Crystal & Space group & System & Theory & Result \\
\hline
SnGeO$_{3}$ & C2/c & 300 K & r²SCAN & cubic forces at classical thermal displacements percent of harmonic 16; four phonon percent of heat carrying phonons scattering 17; tunnelling percent of conductivity 17 \\
CsP$_{7}$ & Pbcm & 300 K & r2SCAN+rVV10 & cubic forces at classical thermal displacements percent of harmonic 17; four phonon percent of heat carrying phonons scattering 21; tunnelling percent of conductivity 10 \\
SrAs & P$\bar{6}$2m & 300 K & r2SCAN+rVV10 & cubic forces at classical thermal displacements percent of harmonic 21; four phonon percent of heat carrying phonons scattering 7; tunnelling percent of conductivity 5 \\
KCrV$_{2}$O$_{7}$ & P2/c & 300 K & r2SCAN+U & cubic forces at classical thermal displacements percent of harmonic 15; four phonon percent of heat carrying phonons scattering 11; tunnelling percent of conductivity 10 \\
NaGdSe$_{2}$ & R$\bar{3}$m & 600 K & r2SCAN+rVV10 & cubic forces at classical thermal displacements percent of harmonic 29; four phonon percent of heat carrying phonons scattering 19; tunnelling percent of conductivity 8 \\
CrB-type ScSi & Cmcm & at 600 K & r²SCAN & cubic forces at classical thermal displacements percent of harmonic 21; four phonon percent of heat carrying phonons scattering 10; tunnelling percent of conductivity 1 \\
α-Hg$_{2}$MoO$_{4}$ & C2/c & 600 K & r2SCAN+rVV10 & cubic forces at classical thermal displacements percent of harmonic 22; four phonon percent of heat carrying phonons scattering 29; tunnelling percent of conductivity 25 \\
GeSiSe3 & C2/m & at 300 K & r2SCAN+rVV10 & cubic forces at classical thermal displacements percent of harmonic 17; four phonon percent of heat carrying phonons scattering 10; tunnelling percent of conductivity 2 \\
KHf$_{2}$(PO$_{4}$)$_{3}$ & R$\bar{3}$c & 300 K & r²SCAN & cubic forces at classical thermal displacements percent of harmonic 13 \\
N-phase NaNbO$_{3}$ & - & 600 K & r²SCAN & cubic forces at classical thermal displacements percent of harmonic 22; four phonon percent of heat carrying phonons scattering 20; tunnelling percent of conductivity 38 \\
WGe$_{2}$ & Pnma & 300 K & r²SCAN & cubic forces at classical thermal displacements percent of harmonic 12; four phonon percent of heat carrying phonons scattering 4; tunnelling percent of conductivity 1 \\
MgF$_{2}$ & I4$_{1}$/amd & 600 K & r²SCAN & cubic forces at classical thermal displacements percent of harmonic 24; four phonon percent of heat carrying phonons scattering 18; tunnelling percent of conductivity 10 \\
AsTeCl & P3m1 & 300 K & r2SCAN+rVV10 & cubic forces at classical thermal displacements percent of harmonic 17; four phonon percent of heat carrying phonons scattering 9; tunnelling percent of conductivity 4 \\
monoclinic LaO$_{6}$RuSr$_{2}$ & P2$_{1}$/c, monoclinic & temperature: 300 K & r²SCAN & cubic forces at classical thermal displacements percent of harmonic 16; four phonon percent of heat carrying phonons scattering 10; tunnelling percent of conductivity 20 \\
Ba4SiAs4 & P-43n & at 600 K & r2SCAN+rVV10 & cubic forces at classical thermal displacements percent of harmonic 29; four phonon percent of heat carrying phonons scattering 5; tunnelling percent of conductivity 33 \\
CuTeSeCl & P2$_{1}$/c & 300 K & r2SCAN+rVV10 & cubic forces at classical thermal displacements percent of harmonic 23; four phonon percent of heat carrying phonons scattering 10; tunnelling percent of conductivity 6 \\